At the DFT (r2SCAN) level, AgGaS2 (C2/m, monoclinic) shows a unit cell volume of 163.1 Å³ and a number of formula units Z of 2.

At the r2SCAN+D4 level, C3N3Cl3 (C2/c) shows a unit cell volume (36 atoms) of 614.9 Å³ and a volume per atom of 17.08 Å³.

According to MACE-MPA-0 (machine-learned potential), Hf6NO (R-3, rhombohedral) has a unit cell volume (hexagonal axes, 24 atoms) of 415.3 Å³.

At the rev-vdW-DF2 level, pyrite PtP2 shows a unit cell volume (12 atoms) of 190.3 Å³.

At the revTPSS level, B1 CaPo shows a unit cell volume (Z = 4) of 278.3 Å³.

According to DFT (PBEsol), Zn3CdTe2Se2 (Cmm2, orthorhombic) has a unit cell volume of 422.3 Å³, a number of formula units Z of 2 and a volume per atom of 26.39 Å³.

According to DFT (r2SCAN), low-temperature orthorhombic La2CuO4 has a unit cell volume of 381.1 Å³ and a number of atoms in the cell of 28.

According to r2SCAN+rVV10, Ce3BiTe2 (P-3m1, trigonal) has a unit cell volume of 202.6 Å³ and a number of atoms in the cell of 6.

According to optB88-vdW+U, LaHgAsO (P4/nmm, tetragonal) has a unit cell volume of 167.7 Å³ and a number of formula units Z of 2.

According to DFT (r2SCAN), Hg13Cd2 (R-3m, rhombohedral) has a unit cell volume (hexagonal axes, 45 atoms) of 1216 Å³.

At the vdW-DF3-opt1 level, Sc3Ru2Au (P4/mmm, tetragonal) shows a unit cell volume (6 atoms) of 101.1 Å³.

According to PBE+D3(BJ), VSe2 (P-3m1) (remark: not the ground state) has a unit cell volume of 56.38 Å³ and a number of formula units Z of 1.

According to DFT-LDA, ScBiFe2O6 (R3, rhombohedral) has a unit cell volume (hexagonal axes) of 317.3 Å³ and a number of atoms in the cell of 30.

At the r2SCAN+rVV10 level, monoclinic InSe shows a unit cell volume of 213.9 Å³ and a number of atoms in the cell of 8.

According to DFT (PBEsol), Ta3Fe7CoSn (R3m, rhombohedral) has a unit cell volume (hexagonal axes, Z = 3) of 458.8 Å³ and a volume per atom of 12.74 Å³.

At the Stillinger-Weber (force field) level, Cd2SSe (Pmn21) shows a unit cell volume of 209.8 Å³ and a number of atoms in the cell of 8.

At the r2SCAN+rVV10 level, Co3Ru2 (P4/mmm) shows a unit cell volume (10 atoms) of 118.1 Å³.

According to DFT (r2SCAN), Ti3VO6 (R-3, rhombohedral) has a unit cell volume (hexagonal axes, 60 atoms) of 618.0 Å³ and a volume per atom of 10.30 Å³.

At the SevenNet-0 (machine-learned potential) level, Ru2CoPtSi8 (R-3m) shows a unit cell volume (hexagonal axes, Z = 3) of 529.8 Å³ and a volume per atom of 14.72 Å³.

According to PBE+U, KMnVF6 (Imma, orthorhombic) has a unit cell volume (Z = 4) of 613.4 Å³.

According to PET-MAD-S 1.6+D3(BJ) (machine-learned potential), ordered InP0.75Sb0.25 (Amm2, orthorhombic) has a unit cell volume (16 atoms) of 439.2 Å³.

At the DFT (r2SCAN) level, TaIr2 (Cmcm, orthorhombic) shows a unit cell volume of 184.1 Å³ and a number of atoms in the cell of 12.

According to DFT (r2SCAN), Ca3Ni2Ga9 (Immm, orthorhombic) has a unit cell volume of 494.2 Å³, a number of atoms in the cell of 28 and a volume per atom of 17.65 Å³.

At the MS-PBEl level, Ta3P4 (Immm, orthorhombic) shows a unit cell volume (14 atoms) of 214.5 Å³ and a volume per atom of 15.32 Å³.